Compound & Symmetry & Case & Theory & Result \\
\hline
Sc$_2$HfIr & Cmcm & 193Ir Mössbauer parameters & DFT (r2SCAN) & isomer shift (IS) at the Ir site relative to Ir metal 2.59 mm/s \\
Ir2ZnGe & P4/mmm & 193Ir Mössbauer spectrum & DFT (r2SCAN) & isomer shift (IS) at the Ir site relative to Ir metal -1.37 mm/s \\
Fe$_5$Ir & Cmmm & 193Ir Mössbauer parameters & DFT (r2SCAN) & isomer shift (IS) at the Ir site relative to Ir metal 0.87 mm/s \\
TiNbWIr & F$\bar{4}$3m & 193Ir Mössbauer parameters & DFT (r2SCAN) & isomer shift (IS) at the Ir site relative to Ir metal 1.40 mm/s; quadrupole splitting (QS) at the Ir site 0.00 mm/s \\
La$_2$IrCu$_3$ & Fmmm & 193Ir Mössbauer parameters & DFT (r2SCAN) & isomer shift (IS) at the Ir site relative to Ir metal 1.97 mm/s \\
Y2IrPd & P4/mmm & 193Ir Mössbauer spectrum & DFT (r2SCAN) & isomer shift (IS) at the Ir site relative to Ir metal 1.78 mm/s \\
Ca8Ir2Pt & Cm & 193Ir Mössbauer spectrum & DFT (r2SCAN) & isomer shift (IS) at the Ir site relative to Ir metal 2.20 mm/s \\
Ti$_2$Ni$_9$Ir & C2/m & 193Ir Mössbauer parameters & DFT (r2SCAN) & isomer shift (IS) at the Ir site relative to Ir metal 1.23 mm/s \\